Calculations on trigonal Cd₂GaTe₂I₃ (P3m1) with r2SCAN yield a magnetization M of 0.0 μ_B/atom.
With PBE, we obtain for Ni3Ta2S8 (Fmmm) a magnetization M of 0.0 μ_B/atom.
Calculations on ScSi(SH)S3 (Cm) with r²SCAN+rVV10 yield a magnetization M of 0.0 μ_B/atom.
With HSE06, we obtain for tetragonal Ba₄Hf₃PoO₁₂ (P4/mbm) a magnetization M of 0.0 μ_B/atom.
With r2SCAN, we obtain for monoclinic BaAuI₃ (Cm) a magnetization M of 0.0 μ_B/atom.
Calculations on Li2Ti3ZnBi3 (P63/mcm) with r²SCAN+rVV10 yield a magnetization M of 0.0 μ_B/atom.
With HSE06+D3, we obtain for trigonal ZnInIO₆ (P321) a magnetization M of 0.0 μ_B/atom.
With r2SCAN, we obtain for orthorhombic La₂Ir₃Ge₄ (Cmcm) a magnetization M of 0.0 μ_B/atom.
With r²SCAN+U, we obtain for Ca2CeScO5 (Cmcm) (remark: the magnetic order is undecided) a magnetization M of 0.1 μ_B/atom.
With r2SCAN, we obtain for tetragonal RuIr₃ (I4/mmm) a magnetization M of 0.0 μ_B/atom.
With r2SCAN, we obtain for tetragonal TaVGe (P4/nmm) a magnetization M of 0.0 μ_B/atom.
With PBE, we obtain for hexagonal ScCuGe (P6̄2m) a magnetization M of 0.0 μ_B/atom.
With HSE06, we obtain for tetragonal CsBrF₂ (P4/mmm) a magnetization M of 0.0 μ_B/atom.
With r2SCAN, we obtain for hexagonal Lu₅Ge₃ (P6₃/mcm) a magnetization M of 0.0 μ_B/atom.
Calculations on tetragonal K₂MoBr₄ (P4/mmm) with r²SCAN+U yield a magnetization M of 0.0 μ_B/atom.
With r2SCAN, we obtain for monoclinic NaSc₂O₃(OH) (P2₁/m) a magnetization M of 0.0 μ_B/atom.
With PBE, we obtain for hexagonal TiV₂CN₂ (P6̄m2) (keeping the TiW₂CN₂ lattice) a magnetization M of 0.3 μ_B/atom.
With r²SCAN+rVV10, we obtain for orthorhombic NaCaTa₂O₆ (Amm2) a magnetization M of 0.0 μ_B/atom.
Calculations on rhombohedral SrLaAl₄ (R3̄m) with PBEsol yield a magnetization M of 0.0 μ_B/atom.
With PBEsol, we obtain for cubic ScAl₇ (Fm3̄m) a magnetization M of 0.0 μ_B/atom.
Calculations on tetragonal CsLiPt₃Ga₄ (P4/mmm) with PBE yield a magnetization M of 0.0 μ_B/atom.
Calculations on orthorhombic RbAgGe₂S₅ (P222₁) with r2SCAN yield a magnetization M of 0.0 μ_B/atom.
Calculations on orthorhombic YMgNiAl₃ (Cmcm) with PBE yield a magnetization M of 0.0 μ_B/atom.
Calculations on monoclinic Pt₃VO₈ (P2/m) with r2SCAN yield a magnetization M of 0.0 μ_B/atom.
Calculations on tetragonal LaPaN₂Se (I4mm) with r²SCAN+rVV10 yield a magnetization M of 0.0 μ_B/atom.
Calculations on Y3Au2 (P4/mbm) with PBEsol yield a magnetization M of 0.0 μ_B/atom.
Calculations on monoclinic Y₄Pd₃ (C2/m) with r2SCAN yield a magnetization M of 0.1 μ_B/atom.
Calculations on HfVMoGa4 (I-4m2) with r2SCAN (remark: the magnetic order is undecided) yield a magnetization M of 0.0 μ_B/atom.
Calculations on hexagonal TlHfS₂ (P6₃/mmc) with r2SCAN (remark: the magnetic order is undecided) yield a magnetization M of 0.1 μ_B/atom.
Calculations on LiSiB (F-43m) with HSE06 yield a magnetization M of 0.0 μ_B/atom.
Calculations on tetragonal Pt₂Pb (I4/mmm) with r²SCAN+rVV10 yield a magnetization M of 0.0 μ_B/atom.
Calculations on orthorhombic Tl₃CoCl₅ (P222₁) with r²SCAN+U yield a magnetization M of 0.0 μ_B/atom.